Simulation summary

formula	space group	case	expt.	functional	remark	result
cubic He	Pm-3n	-	-	HSE06+D3	doubtful: two programs disagree under rVV10	lowest optical phonon frequency at Γ (imaginary shown as negative) 34.38 cm^-1
MgSO4	F-43m	-	MgSO4 (Cmcm): formation enthalpy = -1284.9 kJ/mol (298 K)	r²SCAN+D4	doubtful: it includes the strain energy of another functional's geometry	E<sub>f</sub> -2.14 eV/atom
amorphous Ge-Te-As (38 at.% Te and 12 at.% As, balance Ge)	-	-	-	r²SCAN+rVV10	a learned potential made the glass; this method failed its lab check; its conductivities tend to be low	Allen-Feldman thermal conductivity at 100 K 0.163 W/mK; Allen-Feldman thermal conductivity at 150 K 0.172 W/mK; Allen-Feldman thermal conductivity at 200 K 0.176 W/mK; Allen-Feldman thermal conductivity at 250 K 0.178 W/mK; Allen-Feldman thermal conductivity at 400 K 0.180 W/mK; Allen-Feldman thermal conductivity at 500 K 0.181 W/mK
orthorhombic MgCrO<sub>4</sub>	Cmcm	Mg vacancy	-	r²SCAN with HSE06 band edges	further charges may be stable	zero-phonon line for electron capture in charge state -1 2.21 eV; Franck–Condon relaxation energy on electron trapping by the -1 charge state 0.58 eV; mean phonon energy ħω for electron capture at q = -1 76 meV; lower-bound Huang-Rhys factor for capture of an electron by the defect with charge -1 7.6; classical barrier height E<sub>b</sub> for radiationless electron capture at defect charge -1 1.16 eV; luminescence peak if a centre of charge -1 captures an electron radiatively 1.63 eV
Sn3GeS6	P21/m	-	-	r²SCAN+rVV10	-	Ge–S nearest-neighbor distance 2.44 angstrom; Sn–S nearest-neighbor distance 2.46 angstrom
monoclinic LiCo(SO<sub>4</sub>)(OH)	P2<sub>1</sub>/c	-	-	r²SCAN+U	-	principal component of the electric field gradient at the lithium site -0.079 ×10²¹ V/m²; η of the EFG at Li 0.77; Li quadrupolar coupling constant C<sub>Q</sub> (absolute value) 0.076 MHz; frequency of the uppermost Li NQR line 0.042 MHz; principal component of the electric field gradient at the cobalt site 9.15 ×10²¹ V/m²; η of the EFG at Co 0.90
P-6m2 ZrTe(10-10)/Pbcn Rh<sub>2</sub>S<sub>3</sub>(100) interface	-	-	-	r²SCAN+rVV10	-	closest atomic contact across the interface 2.89 angstrom; interface dipole Δ -0.56 eV
monoclinic SmCoB<sub>5</sub>O<sub>10</sub>	P2<sub>1</sub>/c	-	-	r²SCAN+U shifted to the HSE06 gap	4f levels left out	photon energy hν at the 1 per micron onset of direct absorption 5.85 eV; calculated blueshift of the absorption onset from the bandgap 0.83 eV; photon energy hν at the 10 per micron onset of direct absorption 7.77 eV; direct-transition absorption coefficient α(589 nm) 0.00 per μm; maximum theoretical PV efficiency for a 0.5-micrometer-thick absorber (direct absorption only) 0.0 %
RbBS3	P21/c	Br on S's site, site 4e at 0.06 0.7 0.87	-	r²SCAN with HSE06 band edges	further charges may be stable	zero-phonon line for electron capture in charge state +1 1.98 eV; Franck–Condon relaxation energy on electron trapping by the +1 charge state 1.34 eV; mean phonon energy ħω for electron capture at q = +1 25 meV; lower-bound Huang-Rhys factor for capture of an electron by the defect with charge +1 53.9; classical barrier height E<sub>b</sub> for radiationless electron capture at defect charge +1 0.08 eV; luminescence peak if a centre of charge +1 captures an electron radiatively 0.64 eV
trigonal HfZrWSe<sub>6</sub>	P312	-	-	optB88-vdW	doubtful: it includes the strain energy of another functional's geometry	E<sub>f</sub> -0.98 eV/atom
orthorhombic VMoRhIr	Pmmm	-	-	DFT (r2SCAN)	-	unscreened Drude plasma frequency ħω_p 7.26 eV; smallest eigenvalue of the unscreened plasma frequency tensor 7.13 eV; lowest-energy plasmon 12.54 eV; total solar absorptance of an opaque surface 33 %; VLT (10 nm film) 9 %; energy width ΔE of the hyperbolic window 0.00 eV
monoclinic ZnScMo<sub>3</sub>O<sub>8</sub>	Cc	-	-	r²SCAN+U	-	single-crystal elastic constant C44 51.1 GPa; single-crystal elastic constant C55 48.0 GPa; single-crystal elastic constant C66 49.3 GPa; single-crystal elastic constant C15 -4.0 GPa; single-crystal elastic constant C25 -10.5 GPa; single-crystal elastic constant C35 1.0 GPa